First-principles data

We ran r2SCAN + SOC on triclinic C$_{13}$H$_{12}$ClNO$_{2}$ (P$\bar{1}$) and found that its valence spin splitting is 0.00 meV, its valence spin splitting coefficient α is 0.00 eV Å, its conduction spin splitting is 0.00 meV and its conduction spin splitting coefficient α is 0.00 eV Å.
We ran r2SCAN meta-GGA on a neutral Si-on-Pd antisite defect (Si$_{Pd}$) (11-fold site) in hexagonal BaPd$_{6}$Si$_{4}$ (P$\bar{6}$m2) (33-atom cell) and found that its density of states within about 0.4 eV of the Fermi level is 0.393 states/eV per atom.